Computed values

Mg4In2Bi (space group I-42d) was studied in r²SCAN, where its interband imaginary permittivity ε″ at 3 eV equals 9.2 and its interband imaginary permittivity ε″ at 5 eV equals 2.5. LaPt4Zn6 (space group P-6m2) was studied in r²SCAN, where its interband imaginary permittivity ε″ at 3 eV equals 9.7 and its interband imaginary permittivity ε″ at 5 eV equals 5.9. CdLaPd (space group P-62m) was studied in r²SCAN, where its interband imaginary permittivity ε″ at 3 eV equals 11 and its interband imaginary permittivity ε″ at 5 eV equals 7.9. Within r²SCAN, Mo3TiVW (space group P2_1/m) is found to have an interband imaginary permittivity ε″ at 3 eV of 21 and an interband imaginary permittivity ε″ at 5 eV of 18. Within r²SCAN, Cr8Ta3V (space group P3m1) is found to have an interband imaginary permittivity ε″ at 0.5 eV of 84, an interband imaginary permittivity ε″ at 0.75 eV of 58, an interband imaginary permittivity ε″ at 1 eV of 38, an interband imaginary permittivity ε″ at 1.25 eV of 35, an interband imaginary permittivity ε″ at 1.5 eV of 37 and an interband imaginary permittivity ε″ at 2 eV of 40. GaIrTa (space group P-62m) was studied in r²SCAN, where its interband imaginary permittivity ε″ at 0.5 eV equals 10, its interband imaginary permittivity ε″ at 0.75 eV equals 22, its interband imaginary permittivity ε″ at 1 eV equals 17, its interband imaginary permittivity ε″ at 1.25 eV equals 15, its interband imaginary permittivity ε″ at 1.5 eV equals 19 and its interband imaginary permittivity ε″ at 2 eV equals 22. Within r²SCAN, PtTi2V (space group P4_2/mmc) is found to have an interband imaginary permittivity ε″ at 3 eV of 13 and an interband imaginary permittivity ε″ at 5 eV of 11. Within r²SCAN, HgNi2S3 (space group P-3m1) is found to have an interband imaginary permittivity ε″ at 3 eV of 10 and an interband imaginary permittivity ε″ at 5 eV of 6.9. Within r²SCAN, Ge3La2Pd2 (space group Cmcm) is found to have an interband imaginary permittivity ε″ at 3 eV of 14 and an interband imaginary permittivity ε″ at 5 eV of 9.7. D019 AlLa3 was studied in r²SCAN, where its interband imaginary permittivity ε″ at 3 eV equals 13 and its interband imaginary permittivity ε″ at 5 eV equals 6.0. Within r²SCAN, AlCrHf2 (space group P4/mmm) is found to have an interband imaginary permittivity ε″ at 3 eV of 27 and an interband imaginary permittivity ε″ at 5 eV of 9.5. Within r²SCAN, La5Pt4AuAl15 (space group I4mm) is found to have an interband imaginary permittivity ε″ at 3 eV of 13 and an interband imaginary permittivity ε″ at 5 eV of 9.2.